Calculated properties

At the r2SCAN+rVV10 level, Au1 Bi5 Ca6 in #65 shows a conventional cell volume (24 atoms) of 701.5 Å³.
According to r2SCAN, TlCuHfSe3 in Cmcm has a conventional cell volume of 573.6 Å³, a number of atoms in the cell of 24 and a volume per atom of 23.90 Å³.
According to PET-MAD-S 1.6 (machine-learned potential), N2 Ta1 Zr1 in #187 has a conventional cell volume (Z = 1) of 44.80 Å³ and a volume per atom of 11.20 Å³.
According to r2SCAN-L, Al4 Nb3 Ti1 in #6 has a conventional cell volume (Z = 1) of 131.9 Å³.